First-principles data

## a-AlN, fluorine at an interstitial site, site-averaged
HSE06 results
remark: this method missed its lab check in oxides; a learned potential made the glass; only 3 of 6 sites gave a value
vertical (Franck–Condon) 0 → -1 transition level above the VBM: 2.20 eV
vertical charge transition level below the CBM, charge 0 to -1: 1.37 eV

## tetragonal ordered Na1.5Li0.5Se in P-4m2, tetragonal
r²SCAN results
⟨V_Bader⟩(Na): 10.2 Å^3
⟨V_Bader⟩(Li): 4.5 Å^3
⟨V_Bader⟩(Se): 54.8 Å^3

## hexagonal Pt3Ta in P63/mmc, hexagonal
r²SCAN results
real part of the dielectric constant at a wavelength of 633 nm: 8.3
Im(ε) at 633 nm: 24

## cubic NdN in Fm-3m, cubic, CB electrons
r2SCAN + SOC results
remark: The undoped crystal's own electrons and holes change the coefficient by 10 μV/K or more up to 10¹⁸ per cm³ at 300 K, up to 10¹⁹ at 600 K and up to 10²⁰ at 900 K, and the second set's often at heavier doping and lower temperature too. Those values hang on the gap, and on giving electrons and holes the same relaxation time. r2SCAN usually makes a gap too narrow. In the DFT code and without spin-orbit coupling, HSE06 gives these bands a gap of 0.58 eV
peak τ-scaled power factor σS²/τ at 300 K: 6.8 ×10¹⁰ W/(m K² s)
peak τ-scaled power factor σS²/τ at 600 K: 19 ×10¹⁰ W/(m K² s)
peak τ-scaled power factor σS²/τ at 900 K: 35 ×10¹⁰ W/(m K² s)

## tetragonal ScCu2Bi2O4Se2 in I4/mmm, tetragonal
r2SCAN+rVV10 results
real part of the dielectric constant at a wavelength of 633 nm: 6.4
Im(ε) at 633 nm: 1.5

## tetragonal ZnPd6Zr in P4/mmm, tetragonal
r²SCAN results
lightness in the CIE L*a*b* color space: 82
CIELAB a* (+ red, − green): -1
CIELAB yellow-blue coordinate b*: 3
chroma C*: 3

## monoclinic CeNaBr4 in C2/m, monoclinic
r2SCAN+rVV10 results
cerium site moment: 1.01 μB

## tetragonal Au3Ni in I4/mmm, tetragonal
r²SCAN results
Ni-projected spin moment magnitude from a calculation with spin-orbit coupling: 0.42 μB

## Cs2BeHfSe4 in Fddd
r2SCAN+rVV10 results
cell volume per atom: 34 Å3/atom

## Cu3Ag in P4/mmm
r²SCAN results
ε2^inter(0.5 eV): 21
ε2^inter(0.75 eV): 9.7
ε2^inter(1 eV): 3.2
ε2^inter(1.25 eV): 1.5
ε2^inter(1.5 eV): 1.0
ε2^inter(2 eV): 5.5

## monoclinic Au3Pd2Mn2 in C2/m, monoclinic
r²SCAN results
magnetic moment: 0.0 μB per atom

## monoclinic ZnBa2O2I2 in C2/m, monoclinic
PBEsol results
wavenumber of the lowest-lying optical phonon at the Brillouin zone centre (negative if imaginary): 51.43 cm⁻¹
mean clamped-ion dielectric constant: 4.470
average lattice thermal conductivity at 300 K: 1.358 W m⁻¹ K⁻¹
lattice thermal conductivity (κxx + κyy + κzz)/3 at 300 K with one isotope per element: 1.362 W m⁻¹ K⁻¹
long-wavelength index of refraction (isotropic average): 2.114

## Fr3LaSb2O6 in P-3m1
r²SCAN results
ab-plane hole mass: 2.2 m₀
c-axis hole mass mh,c: 1.1 m₀

## tetragonal ordered CuIn0.5Al0.5S2 in I-42m, tetragonal, antisite copper on the indium sublattice, growth conditions giving the lowest defect formation energy
r2SCAN with HSE06 band edges results
defect formation energy at mid-gap: 0.26 eV

## cubic GaIrMnTa in F-43m, cubic
r²SCAN results
avg. Bader charge (Ta): 1.35 e
avg. Bader charge (Mn): -0.02 e
avg. Bader charge (Ir): -1.72 e
avg. Bader charge (Ga): 0.39 e

## Fm-3m Pt(100) on P4mm BaTiO3(100)
r2SCAN+rVV10 results
shortest interfacial contact distance: 2.10 Å
interface dipole Δ: 1.18 eV

## orthorhombic Y(HSeO3)(SeO3)·2H2O in P212121, orthorhombic
r2SCAN+rVV10 results
number of electrons in occupied 2p states per O atom: 4.9
occupied O 2p band center relative to the valence band maximum: -2.59 eV

## tetragonal AlGaMgSe4 in I-4, tetragonal, CB electrons
r2SCAN + SOC results
Seebeck coefficient α for a doping density of 1e+18/cm³ at 300 K: -322 uV/K
Seebeck coefficient α for a doping density of 1e+19/cm³ at 300 K: -149 uV/K
Seebeck coefficient α for a doping density of 1e+20/cm³ at 300 K: -91 uV/K
Seebeck coefficient α for a doping density of 1e+21/cm³ at 300 K: -46 uV/K

## tetragonal Zr5Si4 in P41212, tetragonal, Ru in dilute solid solution
r²SCAN results
remark: it replaces Zr
dissolution energy at saturation: 1.00 eV
volume difference relative to the pure host: -13.0 Å³ per solute atom

## P63/mmc LaSeF(0001) deposited on Cmc21 K2Se3(110)
r2SCAN+rVV10 with HSE06 band edges results
VBO (LaSeF − K2Se3): -0.10 eV
CBO (LaSeF − K2Se3): 0.86 eV

## trigonal PdV2CaO8 in P-3, trigonal
r2SCAN+D3(BJ)-ATM results
average electron effective mass: 2.60 m₀

## scheelite NbCeO4
r2SCAN+U results
electron DOS effective mass: 9.7 m₀
conduction-band effective DOS at 300 K: 7.6e+20 cm^-3
energy separation to the next conduction band of the same spin: 0.00 eV
separation between Ec↑ and Ec↓: 0.10 eV
hole effective mass mp*: 21 m₀
m*_DOS,h: 8.6 m₀

## monoclinic Sc2BaSi3O10 in P21/m, monoclinic, nitrogen-on-oxygen substitution, Wyckoff position 4f (0.46, 0.14, 0.17), growth conditions most favorable for the defect
r2SCAN with HSE06 band edges results
remark: further charges may be stable
defect formation energy at mid-gap: 1.35 eV

## rhombohedral BaPdP2O8 in R-3, rhombohedral
r²SCAN results
Ba root mean square displacement (1D RMSD) at 0 K: 0.040 Å
Pd root mean square displacement (1D RMSD) at 0 K: 0.030 Å
P root mean square displacement (1D RMSD) at 0 K: 0.039 Å
O root mean square displacement (1D RMSD) at 0 K: 0.058 Å